Computed values

crystal  space group  method  formation energy [eV/atom]
SrPbSiO4  No. 19  r²SCAN  -2.70